First-principles data

Al3C3Sc4W2 (space group #15)
functional: r2SCAN
density of states at the Fermi level with spin-orbit coupling: 0.40 per eV per atom
E_coh with spin-orbit coupling: 5.94 eV per atom

Cs3F9KPb2 (space group #164)
functional: r2SCAN
density of states at the Fermi level with spin-orbit coupling: 0.19 per eV per atom

GeTaV (space group #189)
functional: r2SCAN
density of states at the Fermi level with spin-orbit coupling: 0.21 per eV per atom

HfIn2Li2Pd2Sc (space group #115)
functional: r2SCAN
density of states at the Fermi level with spin-orbit coupling: 0.47 per eV per atom

CuIrSn4 (space group #140)
functional: r2SCAN
density of states at the Fermi level with spin-orbit coupling: 0.18 per eV per atom

FePd6Pt3 (space group #11)
functional: r2SCAN
density of states at the Fermi level with spin-orbit coupling: 1.05 per eV per atom

Mn2Pd3Pt3 (space group #47)
functional: r2SCAN
density of states at the Fermi level with spin-orbit coupling: 0.86 per eV per atom

Ir4Mg3V (space group #123)
functional: r2SCAN
density of states at the Fermi level with spin-orbit coupling: 0.26 per eV per atom
E_coh with spin-orbit coupling: 4.90 eV per atom